{"formula": "orthorhombic BaHgSe2", "sg": "Amm2, No. 38", "case": "+2% strain along the [100] axis, no transverse cell relaxation", "xc": "DFT (r2SCAN)", "remark": "without LO-TO splitting", "top zone-centre optical mode [cm^-1]": 237}
{"formula": "Cs2CuCdCl6", "sg": "I4/mmm", "xc": "r2SCAN+rVV10", "mean atomic volume [Å³/atom]": 26.8}
{"formula": "BeTe(111)B/BaSi2O5(100)", "xc": "r2SCAN+rVV10 with HSE06 band edges", "valence band offset of BeTe with respect to BaSi2O5 [eV]": 3.80, "conduction band offset of BeTe with respect to BaSi2O5 [eV]": -0.49}
{"formula": "monoclinic ZnMnTi(PO4)3", "sg": "Cc, No. 9", "xc": "r2SCAN+U", "me* [m0]": 2.30}